MACE-MPA-0 (machine-learned potential) gives Hf4CrAlN2 in P-6m2 a G<sub>VRH</sub> of 69.92 GPa, a Young's modulus (Voigt–Reuss–Hill average) of 177.4 GPa, an elastic constant C<sub>11</sub> of 264.7 GPa, an elastic constant C<sub>12</sub> of 98.61 GPa, an elastic constant C<sub>13</sub> of 68.07 GPa and an elastic constant C<sub>33</sub> of 181.2 GPa.
SG4 predicts that InO in I4/mmm has a G<sub>VRH</sub> of 21.67 GPa, a Young's modulus (Voigt–Reuss–Hill average) of 60.22 GPa, an elastic constant C<sub>11</sub> of 108.3 GPa, an elastic constant C<sub>12</sub> of 104.0 GPa, an elastic constant C<sub>13</sub> of 56.79 GPa and an elastic constant C<sub>33</sub> of 167.4 GPa.
MACE-MPA-0 (machine-learned potential) predicts that As1 Ge1 Mg1 O8 Sb1 in Cm, monoclinic has a G<sub>VRH</sub> of 43.30 GPa, a Young's modulus (Voigt–Reuss–Hill average) of 107.8 GPa, a frequency of the highest optical mode at Γ in the computed cell of 872.6 cm-1, an energy of mixing ΔE<sub>mix</sub> (reference states: MgGeSb<sub>2</sub>O<sub>8</sub> and MgGeAs<sub>2</sub>O<sub>8</sub>, both in space group C2/m) of 15.67 meV per atom, a Poisson's ratio from the Hill-averaged bulk and shear moduli of 0.244 and a polycrystalline longitudinal sound velocity of 5.229 km/s.
MACE-MPA-0 (machine-learned potential) gives In1 Sc8 Zn1 Zr2 in I4/mmm, tetragonal a G<sub>VRH</sub> of 33.00 GPa, a Young's modulus (Voigt–Reuss–Hill average) of 82.35 GPa, an elastic constant C<sub>11</sub> of 79.15 GPa, an elastic constant C<sub>12</sub> of 34.13 GPa, an elastic constant C<sub>13</sub> of 46.47 GPa and an elastic constant C<sub>33</sub> of 78.88 GPa.
EAM (force field) gives Co3Pt5 in P4/mmm a G<sub>VRH</sub> of 71.81 GPa, a Young's modulus (Voigt–Reuss–Hill average) of 196.7 GPa, an elastic constant C<sub>11</sub> of 372.4 GPa, an elastic constant C<sub>12</sub> of 186.2 GPa, an elastic constant C<sub>13</sub> of 221.6 GPa and an elastic constant C<sub>33</sub> of 276.8 GPa.
SevenNet-l3i5 (machine-learned potential) predicts that Hg1 Pd1 Zr1 in P4/nmm, tetragonal has a G<sub>VRH</sub> of 18.28 GPa, a Young's modulus (Voigt–Reuss–Hill average) of 50.29 GPa, an elastic constant C<sub>11</sub> of 106.8 GPa, an elastic constant C<sub>12</sub> of 72.58 GPa, an elastic constant C<sub>13</sub> of 49.60 GPa and an elastic constant C<sub>33</sub> of 73.45 GPa.
r²SCAN+D3(BJ) gives C4 Cl3 Co1 O4 Si1 in R3, rhombohedral a G<sub>VRH</sub> of 3.68 GPa, a Young's modulus (Voigt–Reuss–Hill average) of 9.69 GPa, an elastic constant C<sub>11</sub> of 15.14 GPa, an elastic constant C<sub>12</sub> of 8.66 GPa and an elastic constant C<sub>13</sub> of 1.96 GPa.
MACE-MPA-0 (machine-learned potential) gives RuPdNi2Ge2 in P4mm a G<sub>VRH</sub> of 45.97 GPa, a Young's modulus (Voigt–Reuss–Hill average) of 126.4 GPa, an elastic constant C<sub>11</sub> of 200.1 GPa, an elastic constant C<sub>12</sub> of 175.1 GPa, an elastic constant C<sub>13</sub> of 123.8 GPa and an elastic constant C<sub>33</sub> of 269.6 GPa.
rVV10 predicts that C6H9TlF3NO in P21/c has a G<sub>VRH</sub> of 7.00 GPa, a Young's modulus (Voigt–Reuss–Hill average) of 18.22 GPa and a Poisson's ratio from the Hill-averaged bulk and shear moduli of 0.302.
PET-MAD-S 1.6 (machine-learned potential) predicts that Au1 Cd5 Ga4 in R-3m, rhombohedral has a G<sub>VRH</sub> of 8.28 GPa, a Young's modulus (Voigt–Reuss–Hill average) of 23.74 GPa, an elastic constant C<sub>11</sub> of 77.27 GPa, an elastic constant C<sub>12</sub> of 57.44 GPa, an elastic constant C<sub>13</sub> of 53.31 GPa and an elastic constant C<sub>33</sub> of 60.65 GPa.
MACE-MPA-0 (machine-learned potential) predicts that Ba2 Ir1 O6 Zn1 in Fm-3m, cubic (remark: not the ground state) has a G<sub>VRH</sub> of 42.84 GPa, a Young's modulus (Voigt–Reuss–Hill average) of 114.2 GPa, an elastic constant C<sub>11</sub> of 145.8 GPa, an elastic constant C<sub>12</sub> of 98.30 GPa, an elastic constant C<sub>44</sub> of 63.53 GPa and a Poisson's ratio from the Hill-averaged bulk and shear moduli of 0.333.
PET-OMat-S (machine-learned potential) predicts that Co3 Fe1 Hf2 in P6<sub>3</sub>/mmc, hexagonal has a G<sub>VRH</sub> of 67.74 GPa, a Young's modulus (Voigt–Reuss–Hill average) of 176.4 GPa, an elastic constant C<sub>11</sub> of 236.8 GPa, an elastic constant C<sub>12</sub> of 78.26 GPa, an elastic constant C<sub>13</sub> of 109.3 GPa and an elastic constant C<sub>33</sub> of 280.7 GPa.